[HSE06+SOC] Ca2ZrTiGe2O10 (space group P-1), electrons: Seebeck coefficient at 600 K (doping 1e+18 per cm³) = -718 μV/K, Seebeck coefficient at 600 K (doping 1e+19 per cm³) = -520 μV/K, Seebeck coefficient at 600 K (doping 1e+20 per cm³) = -324 μV/K, Seebeck coefficient at 600 K (doping 1e+21 per cm³) = -138 μV/K
[HSE06+SOC] NaYS2 (space group R-3m), holes: Seebeck coefficient at 600 K (doping 1e+18 per cm³) = 706 μV/K, Seebeck coefficient at 600 K (doping 1e+19 per cm³) = 509 μV/K, Seebeck coefficient at 600 K (doping 1e+20 per cm³) = 318 μV/K, Seebeck coefficient at 600 K (doping 1e+21 per cm³) = 150 μV/K
[HSE06+SOC] NaY(PO4)F (space group C2/m), electrons as charge carriers: Seebeck coefficient at 600 K (doping 1e+18 per cm³) = -500 μV/K, Seebeck coefficient at 600 K (doping 1e+19 per cm³) = -304 μV/K, Seebeck coefficient at 600 K (doping 1e+20 per cm³) = -133 μV/K
[r2SCAN+SOC] SrZn2Sb2 (space group P-3m1), holes (remark: The undoped crystal's own electrons and holes change the coefficient by 10 μV/K or more up to 10²⁰ per cm³ at 300 K, up to 10²⁰ at 600 K and up to 10²⁰ at 900 K, and the second set's often at heavier doping and lower temperature too. Those values, of which some even have their sign reversed, hang on the overlap, and on giving electrons and holes the same relaxation time. r2SCAN can close a real gap. HSE06 gives these bands a gap of 0.13 eV): Seebeck coefficient at 600 K (doping 1e+18 per cm³) = -39 μV/K, Seebeck coefficient at 600 K (doping 1e+19 per cm³) = -30 μV/K, Seebeck coefficient at 600 K (doping 1e+20 per cm³) = 57 μV/K, Seebeck coefficient at 600 K (doping 1e+21 per cm³) = 36 μV/K
[r2SCAN+SOC] MgNi3B2 (space group P6422), electrons as charge carriers (remark: The undoped crystal's own electrons and holes change the coefficient by 10 μV/K or more up to 10²¹ per cm³ at 300 K, up to 10²¹ at 600 K and up to 10²¹ at 900 K, and the second set's often at heavier doping and lower temperature too. Those values, of which some even have their sign reversed, hang on the overlap, and on giving electrons and holes the same relaxation time. r2SCAN can close a real gap): Seebeck coefficient at 600 K (doping 1e+18 per cm³) = 35 μV/K, Seebeck coefficient at 600 K (doping 1e+19 per cm³) = 34 μV/K, Seebeck coefficient at 600 K (doping 1e+20 per cm³) = 32 μV/K, Seebeck coefficient at 600 K (doping 1e+21 per cm³) = 9 μV/K
[HSE06+SOC] BaInGeF (space group P4/nmm), electrons as charge carriers: Seebeck coefficient at 600 K (doping 1e+18 per cm³) = 5 μV/K, Seebeck coefficient at 600 K (doping 1e+19 per cm³) = 5 μV/K
[r2SCAN+SOC] Sm2O2(CN2) (space group P-3m1), electrons as charge carriers: Seebeck coefficient at 600 K (doping 1e+18 per cm³) = -679 μV/K, Seebeck coefficient at 600 K (doping 1e+19 per cm³) = -482 μV/K, Seebeck coefficient at 600 K (doping 1e+20 per cm³) = -291 μV/K, Seebeck coefficient at 600 K (doping 1e+21 per cm³) = -122 μV/K
[r2SCAN+SOC] rhombohedral Sb2Se3, electrons as charge carriers (remark: The undoped crystal's own electrons and holes change the coefficient by 10 μV/K or more up to 10¹⁸ per cm³ at 300 K, up to 10¹⁹ at 600 K and up to 10¹⁹ at 900 K, and the second set's often at heavier doping and lower temperature too. Those values, of which some even have their sign reversed, hang on the gap, and on giving electrons and holes the same relaxation time. r2SCAN usually makes a gap too narrow. HSE06 gives these bands a gap of 0.19 eV): Seebeck coefficient at 600 K (doping 1e+19 per cm³) = -161 μV/K, Seebeck coefficient at 600 K (doping 1e+20 per cm³) = -104 μV/K
[r2SCAN+SOC] SnSiP3 (space group Pnma), electrons as charge carriers (remark: The undoped crystal's own electrons and holes change the coefficient by 10 μV/K or more up to 10²¹ per cm³ at 300 K, up to 10²¹ at 600 K and up to 10²¹ at 900 K, and the second set's often at heavier doping and lower temperature too. Those values hang on the overlap, and on giving electrons and holes the same relaxation time. r2SCAN can close a real gap. HSE06 gives these bands no gap): Seebeck coefficient at 600 K (doping 1e+18 per cm³) = -2 μV/K, Seebeck coefficient at 600 K (doping 1e+19 per cm³) = -2 μV/K, Seebeck coefficient at 600 K (doping 1e+20 per cm³) = -2 μV/K, Seebeck coefficient at 600 K (doping 1e+21 per cm³) = -1 μV/K
[HSE06+SOC] CuScHfS4 (space group Imma), electrons as charge carriers: Seebeck coefficient at 600 K (doping 1e+18 per cm³) = -433 μV/K, Seebeck coefficient at 600 K (doping 1e+19 per cm³) = -242 μV/K, Seebeck coefficient at 600 K (doping 1e+20 per cm³) = -95 μV/K
[r2SCAN+SOC] stannite Ag2CdSnS4, electrons as charge carriers (remark: The undoped crystal's own electrons and holes change the coefficient by 10 μV/K or more up to 10¹⁸ per cm³ at 900 K, and the second set's often at heavier doping and lower temperature too. Those values hang on the gap, and on giving electrons and holes the same relaxation time. r2SCAN usually makes a gap too narrow. HSE06 gives these bands a gap of 1.31 eV): Seebeck coefficient at 600 K (doping 1e+18 per cm³) = -335 μV/K, Seebeck coefficient at 600 K (doping 1e+19 per cm³) = -158 μV/K, Seebeck coefficient at 600 K (doping 1e+20 per cm³) = -55 μV/K
[HSE06+SOC] SrGa2Se2S2 (space group Cccm), holes: Seebeck coefficient at 600 K (doping 1e+18 per cm³) = 644 μV/K, Seebeck coefficient at 600 K (doping 1e+19 per cm³) = 446 μV/K, Seebeck coefficient at 600 K (doping 1e+20 per cm³) = 252 μV/K, Seebeck coefficient at 600 K (doping 1e+21 per cm³) = 89 μV/K